First-principles data

Compound  Space group  Functional  Remark  Result
Co4 Hf3 Mg1  R3̄m  DFT (r2SCAN)  -  plasma frequency 3.90 eV; rms Fermi velocity 5.12 ×10⁵ m/s; resistivity times mean free path 17.2 ×10⁻¹⁶ Ω m²; lowest plasma frequency 3.84 eV; highest plasma frequency 3.94 eV; resistivity times mean free path along best axis 17.0 ×10⁻¹⁶ Ω m²
Hf1 Pb8 Zr3  Cm  DFT (PBEsol)  -  computed band gap 0.00 eV
V4Ru5Cu  P4/mmm  DFT (r2SCAN)  -  magnetisation 0.092 T; spin polarisation at Fermi level 40 %
Cr9 Mn3 S16  R3m  DFT (r2SCAN)  -  spin polarisation of current 100 %
Br2 K1 Li4 N1  R3̄m  DFT (r2SCAN)  -  lowest optical phonon at the zone centre (negative if imaginary) 69.34 cm⁻¹; mean electronic relative permittivity 3.533; long-wavelength refractive index (mean over directions) 1.880
junction between SrHfO₃ and LaSc₀.₇₅Y₀.₂₅O₃ on a (001) KTaO₃ substrate  -  a dielectric-dependent hybrid with spin–orbit coupling  this method failed a lab check: barrier for electrons  electron barrier from the first layer into the second 0.574 eV
In4 Pt4 Y3  Immm  DFT (r2SCAN)  -  states at the Fermi level per eV per atom of its element (Y 4d) 0.75; states at the Fermi level per eV per atom of its element (Pt 5d) 0.18; states at the Fermi level per eV per atom of its element (In 5s) 0.051; states at the Fermi level per eV per atom of its element (In 5p) 0.41
Sc5Rh6Sn  Immm  DFT (r2SCAN)  -  plasma frequency 3.12 eV; rms Fermi velocity 3.82 ×10⁵ m/s; resistivity times mean free path 21.0 ×10⁻¹⁶ Ω m²; lowest plasma frequency 3.05 eV; highest plasma frequency 3.16 eV; resistivity times mean free path along best axis 19.7 ×10⁻¹⁶ Ω m²